(110)-oriented tetragonal LiBiGeS4 surface (P4/nnc, No. 126) / r2SCAN+rVV10 / surface energy: 0.3 J/m²
half-Heusler VRuSb (F-43m), (100) surface / r2SCAN meta-GGA / surface energy: 1.9 J/m²
Ba3GeO4 (Pmn21), (110) surface / r2SCAN meta-GGA (remark: perhaps lowered by a distortion) / surface energy: 0.5 J/m²
(001)-oriented eta-manganese(II) nitride surface, MnN termination above Mn / r2SCAN meta-GGA / surface energy: 1.2 J/m²
rhombohedral MnCu3Al4 intermetallic (R-3m, No. 166), (0001) slab / r2SCAN meta-GGA / surface energy: 1.4 J/m²
LiSbS (P21/m), (010) surface, 10.9 Å film / r2SCAN meta-GGA (remark: doubtful: the cells may differ in a second way, such as a distortion that only some of them made, so their differences needn't come from the stated change) / surface energy: 0.5 J/m²
triclinic mercury zinc sulfide (Hg11ZnS12) (P1, No. 1), (22-1) slab / r2SCAN meta-GGA / surface energy: 0.2 J/m²
Pt3AuZn2 (P4/mmm), (110) surface, 4.0 Å film / r2SCAN meta-GGA / surface energy: 1.7 J/m²
monoclinic lutetium hafnium tantalum nitride (LuHfTaN4) (P21/c, No. 14), (001) slab / r2SCAN meta-GGA / surface energy: 1.9 J/m²
(101)-oriented orthorhombic ordered K1.5Na0.5Se surface (Ibam, No. 72) / r2SCAN+rVV10 / surface energy: 0.4 J/m²
(111)-oriented cubic Ag3Ge5P6 surface (I-43m, No. 217) / r2SCAN+rVV10 (remark: may be polar) / surface energy: 1.1 J/m²
(010)-oriented orthorhombic ordered Sn0.25Ge0.75O2 surface (Immm, No. 71) / r2SCAN meta-GGA / surface energy: 1.1 J/m²
hexagonal Hf3Pd2In3 intermetallic (P-62m, No. 189), (10-10) slab, 19.3 Å thick film / AM05 (remark: doubtful: it includes the strain energy of another functional's geometry) / surface energy: 1.9 J/m²
tetragonal Ni5CuAl4 intermetallic (P4/mmm, No. 123), (110) slab, 6.1 Å thick film / HSE06 hybrid DFT (remark: doubtful: it includes the strain energy of another functional's geometry) / surface energy: 1.7 J/m²
(20-1)-oriented monoclinic bismuth dioxide surface (C2/c, No. 15) / r2SCAN+rVV10 / surface energy: 1.1 J/m²
hexagonal lanthanum magnesium aluminum sulfide (La3MgAlS7) (P63, No. 173), (10-10) slab, a half layer of Mg termination above S / r2SCAN meta-GGA / surface energy: 0.8 J/m²